monoclinic ordered NbPtS3Te0.5Se0.5 (space group Cm) by DFT-r2SCAN => density of states within about 0.4 eV of the Fermi level 0.358 states/eV per atom
Nd3Si2O8Cl (space group C2/c) by DFT-HSE06 (remark: 4f levels left out) => calculated least direct gap 6.85 eV
orthorhombic TaIr5 (space group Cmmm) by DFT-PBEsol => formation energy -0.41 eV per atom
tetragonal Hf3Pd12Cu (space group P4/mmm) by DFT-r2SCAN => volume 15.4 Å³ per atom